According to r2SCAN+D3(BJ), Zn₃Mg₃GeO₈ [#12] has a cell volume of 297.4 Å³, a number of atoms in the cell of 30 and a volume per atom of 9.914 Å³.

At the DFT-PBEsol level, Ni4AgAl5 [P4/mmm] shows a cell volume (Z = 1) of 125.5 Å³.

At the DFT-PBE level, wurtzite mercury telluride [#186] shows a cell volume of 149.2 Å³ and a number of atoms in the cell of 4.

According to r2SCAN+rVV10, Sn₂Mg₂Ca [#164] has a cell volume of 139.7 Å³ and a number of atoms in the cell of 5.

According to MEAM (force field), FeMn [#164] has a cell volume (Z = 3) of 71.90 Å³ and a volume per atom of 11.98 Å³.

According to revPBE+D3, zinc selenide has a cell volume (8 atoms) of 178.2 Å³ and a volume per atom of 22.28 Å³.

At the MACE-MPA-0 (machine-learned potential) level, SnGe [P63mc] shows a cell volume of 114.6 Å³ and a number of formula units Z of 2.

At the HISS level, AlGa₄N₂As₃ [#160] shows a cell volume (hexagonal axes) of 526.5 Å³ and a number of atoms in the cell of 30.

At the DFT-PBEsol level, MgZr2H6 [R-3m] shows a cell volume (hexagonal axes) of 237.3 Å³ and a number of formula units Z of 3.

According to DFT-r2SCAN, Bi₃Ag₅Sr [#147] has a cell volume (18 atoms) of 479.0 Å³.

According to DFT-PBEsol, Ti₂CoSe₄ [#12] has a cell volume of 242.2 Å³, a number of atoms in the cell of 14 and a volume per atom of 17.30 Å³.

According to DFT-r2SCAN, Co15P49 [R-3] has a cell volume (hexagonal axes) of 2755 Å³ and a number of atoms in the cell of 192.

According to HISS, V₂LuLaO₈ [#119] has a cell volume (24 atoms) of 331.8 Å³ and a volume per atom of 13.82 Å³.

At the DFT-r2SCAN level, Ba2Pd6SiAs [R-3m] shows a cell volume (hexagonal axes) of 640.4 Å³ and a number of formula units Z of 3.

At the DFT-r2SCAN level, V5S9 [P-1] shows a cell volume (56 atoms) of 1002 Å³.

According to r2SCAN+SOC, Zn₂Pt₂AgLa [#66] has a cell volume (24 atoms) of 442.3 Å³.